Computed values

At the MACE-MPA-0 (machine-learned potential) level, Cu₃Ag₃Co₂ in Amm2 shows a volume per atom of 14.1 A^3/atom. According to a learned potential, Si₀.₇₃Sc₀.₂₇OxNy glass (N/(N+O) = 0.21) has a volumetric mass density of 2.784 g/cm³, a number density n of 76.439 atoms/nm³ and an average cation coordination of 4.409. At the r²SCAN level, P_Si substitutional defect at the Si(001)-SiO₂ interface, abrupt-interface model (1.69×10¹⁴ per cm²) (remark: includes band bending; an idealized interface; this method failed its lab check) shows a dopant-induced potential step at the SiO₂/Si interface (positive when SiO₂ bands rise relative to Si) of -0.66 eV. At the r2SCAN+U level, double perovskite MnNiTl₂O₆ shows a largest site-resolved magnetic moment of 2.77 Bohr magnetons, a μ_0M_s of 0.53 T and an energy of the lowest non-ferromagnetic order relative to the ferromagnetic state of 14 meV per magnetic atom. At the LDA (VWN) level, PtTe2 in P-3m1 (+0.75% shear strain between [1-100] and [11-20]) shows a DOS within ~0.2 eV of EF of 0.421 states/eV per atom and a ⟨vF⟩ of 5.137 10⁵ m/s. At the HSE level, Ba2Cu2PuSe5 in C2/m shows a theoretical energy band gap of 0.21 eV. At the r²SCAN level, PdMg₃ in Pnma shows an absorption cross section per particle volume (C_abs/V) for a small sphere immersed in water, 400 to 700 nm of 18 μm²/μm³ and an absorption cross section per particle volume (C_abs/V) for a small sphere immersed in water, 700 to 1350 nm of 2.1 μm²/μm³. According to r²SCAN, GaNi₂Ti₂ in Immm has a partial DOS of Ti 3d states at EF per eV and Ti atom of 1.29, a partial DOS of Ni 3d states at EF per eV and Ni atom of 0.48, a partial DOS of Ga 4s states at EF per eV and Ga atom of 0.018 and a partial DOS of Ga 4p states at EF per eV and Ga atom of 0.34.